## Au6Zn12Ga [R-3]
DFT-r2SCAN results
ωp: 4.95 eV
Fermi velocity vF (rms): 8.21 ×10⁵ m/s
interconnect figure of merit ρλ: 17.6 ×10⁻¹⁶ Ω m²
minimum plasma energy ħω_p: 4.54 eV
largest principal value of ωp: 5.67 eV
resistivity–mean free path product along the best axis: 14.2 ×10⁻¹⁶ Ω m²

## wurtz-stannite Ag₂CdSiS₄
DFT-r2SCAN results
rms vibrational amplitude of silver along a single axis at T = 298 K: 0.180 Å
rms vibrational amplitude of cadmium along a single axis at T = 298 K: 0.144 Å
rms vibrational amplitude of silicon along a single axis at T = 298 K: 0.105 Å
rms vibrational amplitude of sulfur along a single axis at T = 298 K: 0.126 Å

## ZnGa₂O₄ [Imma]
DFT-r2SCAN results
elastic stiffness C44: 120 GPa
elastic stiffness C55: 110 GPa
elastic stiffness C66: 57.9 GPa

## Gd₃ScO₆ [R3̄], temperature: 300
Boltzmann equation in PET-OMat, on a structure that the potential relaxed and DFT didn't results
remark: without scattering by spins
lattice thermal conductivity κb at 300 K from BTE calculations with an ML potential: 7.70 W/m-K
phonon thermal conductivity along the c axis at 300 K from the BTE with an ML potential: 6.92 W/m-K

## CuIr2O6 [P321]
DFT-r2SCAN results
remark: metallic, and in good metals electrons carry most of the heat
ratio of bulk modulus to shear modulus: 2.34
compressional wave velocity: 6.28 km/s
speed of sound (transverse waves): 3.27 km/s
mean acoustic wave velocity: 3.66 km/s
ΘD: 505 K
glass limit of κ_lat: 1.5 W/m-K

## HfPt₃S₈ [P3̄m1], (0001) in-plane biaxial strain of +1.5%
rVV10 results
V/N: 20.3 Å³ per atom

## LaWB₄ [Pbam]
Boltzmann equation in the hybrid HSE06 results
remark: k-mesh untested
lattice thermal conductivity anisotropy ratio κ_max/κ_min at 300 K (BTE, HSE06): 2.79
lowest principal lattice thermal conductivity (LTC) at 300 K from an HSE06 phonon BTE calculation: 19.11 W/m-K
average lattice thermal conductivity at 300 K (HSE06): 32.8 W/m-K

## PtC₁₀N₂H₈Br₂Cl₂ [P1̄]
DFT-HSE06 results
computed electronic band gap: 3.26 eV